Computed values

| crystal | symmetry | theory | result |
|---|---|---|---|
| GeSiC | I41md | PET-MAD-S 1.6 (machine-learned potential) | cell volume V 166.4 Å³; number of formula units Z 4 |
| Ni-Cu-Ga compound NiCuGa | #38 | AM05 | cell volume V 166.0 Å³; number of atoms in the cell 12; volume per atom 13.83 Å³ |